Calculated properties

compound & symmetry & case & theory & remark & result & expt. \\
\hline
h-BN & - & S replacing N (S_N) & r2SCAN+rVV10 with HSE06 band edges & The perfect crystal gains by a distortion that a defect or a carrier set off in another calculation, so it is probably unstable at 0 K, and these numbers are for the undistorted form & E(+/0) - E_VBM 3.93 eV; E_CBM - E(+/0) 0.94 eV; E(0/-) - E_VBM 4.60 eV; E_CBM - E(0/-) 0.27 eV & BN (cubic, F-43m): defect level below the conduction band 0.32 eV (single crystal, for S, donor, activation energy) \\
cubic Sc2O3 & Ia-3 & O vacancy & DFT-HSE06 & at or just beyond a band edge in HSE06 & E(-/2-) - E_VBM 5.73 eV; E_CBM - E(-/2-) -0.04 eV & - \\
MgSr2Sb2 & No. 36 & O replacing Sb (O_Sb), Wyckoff position 4a (0, 0.17, 0.74) & DFT-HSE06 & - & E(+/0) - E_VBM 1.09 eV; E_CBM - E(+/0) 0.27 eV; E(0/-) - E_VBM 1.31 eV; E_CBM - E(0/-) 0.06 eV & - \\
fresnoite (TiBa2Si2O8) & - & Al replacing Ti (Al_Ti) & DFT-HSE06 & - & E(3+/2+) - E_VBM 0.48 eV; E_CBM - E(3+/2+) 5.37 eV & - \\
Ac3Si2S8I & No. 15 & I vacancy defect (Vac_I) & DFT-HSE06 & - & E(+/-) - E_VBM 3.06 eV; E_CBM - E(+/-) 0.94 eV & - \\
Cd4TeSe3 & R3m & F on Te's site & DFT-HSE06 & - & E(+/0) - E_VBM 0.90 eV; E_CBM - E(+/0) 0.01 eV & - \\
AlZnSbTe & No. 160 & Si replacing Al (Si_Al) & r2SCAN+rVV10 with HSE06 band edges & - & E(+/0) - E_VBM 1.57 eV; E_CBM - E(+/0) 0.47 eV; E(0/-) - E_VBM 1.58 eV; E_CBM - E(0/-) 0.47 eV & - \\
Si2ON2 & No. 36 & B replacing N (B_N) & r2SCAN with HSE06 band edges & further charges may be stable & E(-/2-) - E_VBM 5.19 eV; E_CBM - E(-/2-) 1.42 eV & - \\